DFT results

r2SCAN+rVV10 shifted to the HSE06 gap run on Ba₂NaTe₄Y in P2/m finished: refractive index (589 nm, 39° from c) = 2.78, refractive index along the b axis at 589 nm = 2.83, index of refraction at 20° to the a-axis for a wavelength of 589 nm = 2.97
r²SCAN run on ordered Ga₀.₂Al₀.₈Sb in Imm2 finished: thermal-expansion term (dE_g/dT)_TE at room temperature = 0.00 meV/K, thermal-expansion term of the zero-point band-gap renormalisation = -8 meV, thermal expansion contribution to the band gap renormalization at room temperature (including zero-point expansion) = -3 meV
LDA run on AgO₆Sb₃ in P2/m finished: mean atomic volume = 14.3 Å^3/atom
PET-OMat-S (machine-learned potential) run on ordered CGe₃.₅Si₁.₅ in P3m1 finished: formation energy = 0.41 eV atom⁻¹